First-principles data

AMSET without the carriers' screening of phonons (r²SCAN's bands fitted to HSE06's, with spin-orbit coupling) predicts that Sn$_{3}$SeS$_{2}$ [Pnma] (temperature: 900, bands: hse06, carriers: electrons, doping: 19) has a Seebeck coefficient calculated with AMSET at 900 K and an electron concentration of 10¹⁹ cm⁻³ of -303 μV K⁻¹, an AMSET power factor at 900 K and optimal electron doping of 17.7 μW/(cm K²), an n-type PF_max at 900 K (AMSET, best axis) of 41.5 μW/(cm K²), a best-to-worst-axis S²σ ratio at 900 K from AMSET, at the electron concentration that maximizes the best-axis S²σ of 6.0 and a maximum figure of merit zT under electron doping at 900 K using an assumed lattice thermal conductivity of 0.62.